Calculated properties

Nb₂O₅(100) (C2/c) on a MgTi₂O₅(001) (Cmcm) substrate; r2SCAN+rVV10; work of separation 1.26 J/m^2; smallest cross-interface atomic separation 2.01 Å; interface dipole potential 2.30 eV
AgCu₃ (C2/m); DFT (r2SCAN); Vzz at the Ag nucleus -0.54 ×10²¹ V/m²; EFG asymmetry parameter η at the Ag site 0.18
NpSiH (Cmcm); DFT (r2SCAN); bare intraband plasma frequency ħω_p 2.35 eV; minimum unscreened plasma energy over polarizations 1.87 eV; lowest volume plasmon energy Ep 15.80 eV; percentage of solar radiation absorbed by an opaque slab 51 %; luminous transmittance of a 10 nm thick film 32 %; width of the photon-energy range with hyperbolic dispersion 0.00 eV
a-Ni₆₄Si₃₆; DFT (r2SCAN) (remark: a learned potential made the glass; some cells are partly ordered); isochoric specific heat capacity from harmonic phonons at 100 K 0.245 J g⁻¹ K⁻¹; isochoric specific heat capacity from harmonic phonons at 150 K 0.346 J g⁻¹ K⁻¹; isochoric specific heat capacity from harmonic phonons at 200 K 0.406 J g⁻¹ K⁻¹; isochoric specific heat capacity from harmonic phonons at 250 K 0.441 J g⁻¹ K⁻¹; isochoric specific heat capacity from harmonic phonons at 300 K 0.463 J g⁻¹ K⁻¹; isochoric specific heat capacity from harmonic phonons at 400 K 0.488 J g⁻¹ K⁻¹
TiLiCsBr₆ (P312); r2SCAN+rVV10; electron DOS effective mass 13 m_0; conduction band effective density of states Nc at 300 K 1.2e+21 per cm³; energy distance from the lowest conduction band to the next 0.01 eV; effective hole mass 5.1 m_0; valence band DOS mass 12 m_0; VB effective density of states at 300 K 1.1e+21 per cm³
C₁₈H₁₂Dy₂O₁₄ (P-1); r2SCAN+rVV10; effective mass of holes at an angle of 4° to [1−10] 18 m_0; effective mass of holes at an angle of 8° to [11−1] 37 m_0
Ag(111) (Fm-3m) on an AgAlTe₂(101) (I-42d) substrate; r2SCAN+rVV10 (remark: this method failed a lab check: work of separation); work of separation 0.958 J/m^2
Rh₃PtTe₈ (C2/m); r2SCAN+rVV10; occupation n_5d per Pt atom 8.9; Pt 5d-band center vs. EF (occupied states) -3.92 eV; occupation n_4d per Rh atom 8.4; Rh 4d-band center vs. EF (occupied states) -2.59 eV; occupation n_5s per Te atom 1.8; Te 5s-band center vs. EF (occupied states) -11.52 eV
C6H16Cl4N4Pt (P21/c); r2SCAN+rVV10; ΔE_hull 189 meV/atom; cohesive energy 4.04 eV per atom; mass per unit volume 2.41 g/cm^3; ΔEf with SOC -0.360 eV per atom
C₁₇H₁₇ClO₄ (P-1); r2SCAN+rVV10; occupation n_3p per Cl atom 5.1; occupied Cl 3p band center relative to the valence band maximum -3.63 eV
Ni3AuSn2 (P6/mmm); DFT (r2SCAN); E_f -0.09 eV per atom
Ru3Co (Imm2); DFT-LDA; mean density of states in a window of roughly ±0.2 eV centred on EF 1.155 states/eV per atom; average Fermi velocity 3.619 10⁵ m/s; spin polarization around the Fermi energy 4.42 %; largest local magnetic moment (spin contribution) 0.260 μB
C14H28CdN2O12S2 (P-1); r2SCAN+rVV10; average Bader charge of N -1.16 e; average Bader charge of H 0.32 e; average Bader charge of Cd 1.46 e; average Bader charge of C 0.01 e; average Bader charge of O -1.37 e; average Bader charge of S 4.06 e
CaCuO2 (P4/mmm); DFT (r2SCAN); lattice vibrational free energy at 50 K 54 meV/atom; lattice vibrational free energy at 100 K 53 meV/atom; lattice vibrational free energy at 200 K 43 meV/atom; lattice vibrational free energy at 298 K 25 meV/atom; lattice vibrational free energy at 600 K -70 meV/atom; lattice vibrational free energy at 1000 K -252 meV/atom
TaAm₂CrO₆ (C2/m); r2SCAN+U; magnitude of the Ta quadrupole coupling constant 223 MHz; highest nuclear quadrupole resonance frequency of tantalum 44.8 MHz
C₃₀H₃₆Br₂N₂O₄ (P-1); r2SCAN+rVV10; effective mass of electrons at an angle of 5° to the crystallographic b axis 1.8 m_0; electron effective mass me* at 5° from a 42 m_0
BiTe₂ (C2/m); r2SCAN+rVV10 shifted to the HSE06 gap; index of refraction along b at a wavelength of 589 nm 4.07; refractive index at 589 nm at 18° to the c axis 5.58; refractive index at 589 nm for light polarized at 56° to a 5.45
AlAgSiTe₄ (I-4), n-type conduction; r2SCAN with spin–orbit coupling; Seebeck coefficient S at T = 600 K and doping concentration 1e+18 cm⁻³ -496 uV/K; Seebeck coefficient S at T = 600 K and doping concentration 1e+19 cm⁻³ -300 uV/K; Seebeck coefficient S at T = 600 K and doping concentration 1e+20 cm⁻³ -129 uV/K; Seebeck coefficient S at T = 600 K and doping concentration 1e+21 cm⁻³ -58 uV/K
Tb₅O₁₀Se₂Cl₃ (C2/m); DFT (r2SCAN); elastic constant C46 8.7 GPa
NpAl₂Sr₃O₉ (P-3m1); DFT (r2SCAN); magnetization M 0.00 Bohr magnetons per atom
RbSbB₂O₆ (Cc); DFT (r2SCAN); B/G 1.79; compressional wave velocity 5.31 km s⁻¹; vt 3.00 km s⁻¹; average acoustic velocity 3.34 km s⁻¹; Debye temp. 425 K; minimum lattice thermal conductivity κ_min 1.1 W m⁻¹ K⁻¹
Zn₄CdTe₄S (Imm2); r2SCAN and r2SCAN+rVV10 (remark: signs depend on the cell's orientation); ionic contribution to the Pockels coefficient r13 0.31 pm/V; ionic contribution to the Pockels coefficient r51 0.23 pm/V; ionic contribution to the Pockels coefficient r42 -0.44 pm/V; ionic contribution to the Pockels coefficient r23 -0.19 pm/V; ionic contribution to the Pockels coefficient r33 0.07 pm/V
SnO (Pmn21); DFT (r2SCAN) (remark: signs depend on the cell's orientation); SHG coefficient d31 -13.9 pm/V; SHG coefficient d33 -0.59 pm/V; SHG coefficient d32 -0.57 pm/V
Zn₂Ni₂NbTi₂ (R-3m); DFT (r2SCAN); lightness (L*) 77; a* (CIELAB colour) 0.00; b* value -1; C* 1
BiSrNa (P-62m); r2SCAN+rVV10 shifted to the HSE06 gap; static index of refraction (electronic only) 3.16; ε_inf 9.98; refractive index n (λ = 589 nm) 4.16; long-wavelength birefringence 0.006; birefringence at 589 nm 0.770; direct optical absorption onset E_onset at 1 μm⁻¹ 0.99 eV
In₃BN₃P (P3m1), -1% biaxial strain in the (11-20) plane; hybrid DFT (HSE06); atomic volume 14.5 Å3/atom
MoTa₂ (C2/m), substitutional iron impurity at the molybdenum site (Fe_{Mo}), 1 in 12; DFT (PBEsol); substitution energy E_sub 0.27 eV
Immm V3B4(001) on Fddd TiGe2(111); r2SCAN+rVV10; work of separation 3.65 J/m^2; smallest cross-interface atomic separation 2.19 Å; CPD -0.44 eV
MgTiI4 (P2/m); r2SCAN+U+rVV10; E_f -1.12 eV per atom
VCdTlO₄ (P2₁/m); r2SCAN+rVV10; valence band DOS mass 2.3 m_0; VB effective density of states at 300 K 8.7e+19 per cm³; energy separation ΔE to the next valence band 0.15 eV
A15 Nb3Sn (Pm-3n); revPBE+D3; longitudinal velocity of sound 5.13 km s⁻¹; transverse sound speed cT 2.21 km s⁻¹; Debye temp. 284 K; vs measured: Debye temperature = 230 K
Cs2TlAs (Amm2); hybrid DFT (HSE06); computed Eg 0.68 eV